We ran r²SCAN on CdAlRhS4 (space group #91) and found that its electron mass m* in the basal (ab) plane is 0.66 m0 and its electron effective mass along the c axis is 6.5 m0.
When Na3InAs2 (space group P21/c) is calculated with r²SCAN, the electron effective mass along a direction 7° from [10−1] is 0.10 m0, the effective mass of electrons along the crystallographic b axis is 0.11 m0 and the electron eff. mass (23° off the (100) normal) is 0.12 m0.